{"compound": "MgAgAs-type SnAuLu", "method": "DFT-PBEsol", "minimum optical phonon frequency ω_min at the Γ point (imaginary modes negative) [cm-1]": 132.1, "linear CTE α_avg (300 K) [ppm/°C]": 10.34, "thermodynamic Grüneisen parameter γth at room temperature": 1.737, "heat capacity at constant pressure (300 K) [J/(mol K)]": 74.25, "entropy at 298.15 K [J/(mol K)]": 126.54}